Crystal & Space group & Functional & Remark & Result \\
\hline
Cs2CoPd2Se4 & Fmmm & HSE06 hybrid DFT & - & unit-cell volume (36 atoms) 1076 Å³; volume per atom 29.88 Å³ \\
AlCdY3S7 & P6_3 & GGA-PBEsol & - & volume of the conventional unit cell (Z = 2) 490.2 Å³ \\
Ti2Zr3N5 & Immm & PET-OMat-S (machine-learned potential) & - & cell volume 223.7 Å³; number of formula units Z 2 \\
InAs & P6_3/mmc & GFN1-xTB (tight binding) & doubtful: it relaxed to a cell whose proportions differ from the given one's by over 8% & cell volume (Z = 2) 76.64 Å³ \\
MoReO6 & P2/m & r2SCAN meta-GGA & - & unit cell volume (Z = 3) 351.8 Å³ \\
AlInSe2 & I4/mcm & r2SCAN+rVV10 & - & unit-cell volume (16 atoms) 405.4 Å³ \\
Zn2Cd2Se3Te & Pm & PET-OMat-S (machine-learned potential) & - & unit cell volume (8 atoms) 225.8 Å³; volume per atom 28.23 Å³ \\
SnSi2CGe2 & Imm2 & PET-OMat-S (machine-learned potential) & - & volume of the conventional unit cell 235.9 Å³; number of atoms in the cell 12 \\